Computed values

According to DFT (r2SCAN), intermetallic Fe₄AgAl₅ (P4/mmm, #123) has a unit cell volume of 130.0 Å³ and a number of atoms in the cell of 10.
According to DFT-PBEsol, calcium orthotellurate (Ca₃TeO₆) (R3̄, #148) has a cell volume (hexagonal axes) of 395.4 Å³ and a number of formula units Z of 3.
According to DFT (r2SCAN), lanthanum copper oxide (LaCu₂O₄) (I4₁/a, #88) has a unit cell volume of 336.3 Å³ and a number of atoms in the cell of 28.
According to rev-vdW-DF2, PbSi₄CGe₄ (R3m, #160) has a cell volume (hexagonal axes, Z = 3) of 627.4 Å³ and a volume per atom of 20.91 Å³.
According to r2SCAN+rVV10, LiPbBrCl₂ (Cmcm, #63) has a unit cell volume (Z = 4) of 511.8 Å³.
At the DFT-PBEsol level, CaIrCoSi2 (C2) shows a cell volume V (Z = 6) of 466.9 Å³ and a volume per atom of 15.56 Å³.
According to DFT (r2SCAN), TlICl4 (P-1) has a unit cell volume (12 atoms) of 481.9 Å³ and a volume per atom of 40.16 Å³.
At the DFT (r2SCAN) level, YAlB₂O₆ (R3̄, #148) shows a volume of the conventional unit cell (hexagonal axes) of 291.9 Å³, a number of formula units Z of 3 and a volume per atom of 9.731 Å³.
At the DFT (r2SCAN) level, ScTa2Os5B2 (P4/mbm) shows a volume of the conventional unit cell (Z = 2) of 270.6 Å³.
At the DFT-PBEsol level, Ti3CrC4 (P63/mmc) shows a volume of the unit cell of 149.9 Å³ and a number of formula units Z of 2.
According to Stillinger-Weber (force field), mercury zinc selenide (Hg₃ZnSe₄) (I4̄2m, #121) has a cell volume (16 atoms) of 427.5 Å³.
At the MACE-MPA-0 (machine-learned potential) level, YBa2Ag3O6 (P4/mmm) shows a volume of the conventional unit cell of 214.8 Å³ and a number of atoms in the cell of 12.
According to r2SCAN+rVV10, tungsten sulfide (W₉S₁₆) (Cmcm, #63) has a cell volume V (Z = 4) of 1889 Å³.
At the DFT-PBE level, Li₄Br₃Cl (Pm3̄m, #221) shows a volume of the unit cell of 160.1 Å³ and a number of formula units Z of 1.
At the GFN1-xTB (tight binding) level, hexagonal close-packed platinum (remark: doubtful: it relaxed to a cell whose proportions differ from the given one's by over 8%) shows a unit cell volume of 35.41 Å³ and a number of atoms in the cell of 2.
According to RPBE, δ-molybdenum mononitride (P6₃mc, #186) has a cell volume V (16 atoms) of 164.3 Å³ and a volume per atom of 10.27 Å³.